Computed values

1. ordered Hf0.5Ti1.5Pd (P4mm, #99): SevenNet-l3i5 (machine-learned potential) unit cell volume (6 atoms) 102.1 Å³
2. TaPtTe4 (P2/m, #10): PBE+D3(BJ) volume of the unit cell (Z = 1) 154.9 Å³